First-principles data

DFT (r2SCAN) run on Ag3Ga5La2 in #72 finished: lanthanum 5d density of states at the Fermi energy per eV per lanthanum atom = 0.85, lanthanum 4f density of states at the Fermi energy per eV per lanthanum atom = 0.088, silver 4d density of states at the Fermi energy per eV per silver atom = 0.079, gallium 4s density of states at the Fermi energy per eV per gallium atom = 0.032, gallium 4p density of states at the Fermi energy per eV per gallium atom = 0.35
DFT (r2SCAN) run on Ba3Bi2InO9 in P-3m1 finished: barium 5d density of states at the Fermi energy per eV per barium atom = 0.001, bismuth 6s density of states at the Fermi energy per eV per bismuth atom = 0.12, bismuth 6p density of states at the Fermi energy per eV per bismuth atom = 0.019, indium 5s density of states at the Fermi energy per eV per indium atom = 0.018, indium 5p density of states at the Fermi energy per eV per indium atom = 0.019, oxygen 2p density of states at the Fermi energy per eV per oxygen atom = 0.053
r2SCAN+rVV10 run on AgGe3Te4 in #6 finished: silver 4d density of states at the Fermi energy per eV per silver atom = 0.12, germanium 4s density of states at the Fermi energy per eV per germanium atom = 0.16, germanium 4p density of states at the Fermi energy per eV per germanium atom = 0.11, tellurium 5s density of states at the Fermi energy per eV per tellurium atom = 0.012, tellurium 5p density of states at the Fermi energy per eV per tellurium atom = 0.42
r2SCAN+rVV10 run on Ca2Ni in C2/m finished: calcium 3d density of states at the Fermi energy per eV per calcium atom = 0.39, nickel 3d density of states at the Fermi energy per eV per nickel atom = 0.31
DFT (r2SCAN) run on Sr2CuAu2 in C2/m finished: strontium 4d density of states at the Fermi energy per eV per strontium atom = 0.54, copper 3d density of states at the Fermi energy per eV per copper atom = 0.070, gold 5d density of states at the Fermi energy per eV per gold atom = 0.048
DFT (r2SCAN) run on Ag2GeLaSn in #107 finished: germanium 4p density of states at the Fermi energy per eV per germanium atom = 0.21
r2SCAN+rVV10 run on As2SbSeY4 in #10 finished: yttrium 4d density of states at the Fermi energy per eV per yttrium atom = 0.36, antimony 5s density of states at the Fermi energy per eV per antimony atom = 0.002, antimony 5p density of states at the Fermi energy per eV per antimony atom = 0.086, arsenic 4s density of states at the Fermi energy per eV per arsenic atom = 0.002, arsenic 4p density of states at the Fermi energy per eV per arsenic atom = 0.058, selenium 4p density of states at the Fermi energy per eV per selenium atom = 0.050
DFT (r2SCAN) run on Y2Cu4Ga3Ge in P-4m2 finished: yttrium 4d density of states at the Fermi energy per eV per yttrium atom = 0.74, copper 3d density of states at the Fermi energy per eV per copper atom = 0.12, gallium 4s density of states at the Fermi energy per eV per gallium atom = 0.049, gallium 4p density of states at the Fermi energy per eV per gallium atom = 0.42, germanium 4s density of states at the Fermi energy per eV per germanium atom = 0.043, germanium 4p density of states at the Fermi energy per eV per germanium atom = 0.24